- SiP2ON4 in P2_1, nonmagnetic calculation: r2SCAN+rVV10 cell volume per atom 11.3 Å³ per atom